Computed values

Formula; Space group; Method; Remark; Total spin moment per formula unit [μB]
Sm2CN2O2; P-3m1; DFT-PBEsol; other calculations of this phase find no net moment; 10.00